| Formula | Space group | Method | Unit cell volume [Å³] | Number of formula units Z |
|---|---|---|---|---|
| RbAuBrCl2 | C2/m, monoclinic | r2SCAN+rVV10 | 596.2 | 4 |